Calculations on Ba2RhPd3As4 in P-4m2, No. 115 with DFT (r2SCAN) yield a unit cell volume (10 atoms) of 210.0 Å³.

With DFT (r2SCAN), we obtain for MgAl2ZrO6 in P-3m1, No. 164 a volume of the unit cell (Z = 1) of 105.7 Å³.

With GFN1-xTB (tight binding), we obtain for titanium diselenide in Pa-3, No. 205 a unit cell volume (12 atoms) of 229.1 Å³.

Calculations on HfLiNi in I4mm with AM05 yield a cell volume V of 88.67 Å³ and a number of atoms in the cell of 6.

With DFT (PBE), we obtain for La2GaGe2 in Cmcm, No. 63 a volume of the unit cell (20 atoms) of 502.0 Å³.

With SevenNet-0 (machine-learned potential), we obtain for Nb3MoCo12 in P4/mmm a volume of the unit cell of 192.9 Å³ and a number of atoms in the cell of 16.

With DFT (r2SCAN), we obtain for kagome Fe3Sn2 a unit cell volume (hexagonal axes, Z = 6) of 490.8 Å³.

Calculations on CdHg4Zn3S8 in P3m1, No. 156 with OFR2 yield a unit-cell volume of 369.8 Å³ and a number of formula units Z of 1.

Calculations on CsLaZr2O6 in Amm2, No. 38 with DFT (r2SCAN) yield a unit cell volume (20 atoms) of 293.5 Å³.

Calculations on CsBaN3O6 in R3, No. 146 with MACE-MPA-0 (machine-learned potential) yield a conventional cell volume (hexagonal axes, 33 atoms) of 701.9 Å³.

Calculations on Fe2Cu2Al3 in Cmmm, No. 65 with DFT (r2SCAN) yield a unit cell volume of 179.2 Å³ and a number of atoms in the cell of 14.

With DFT (r2SCAN), we obtain for PbMg(CO3)2 in R32, No. 155 a volume of the conventional unit cell (hexagonal axes, 30 atoms) of 351.3 Å³ and a volume per atom of 11.71 Å³.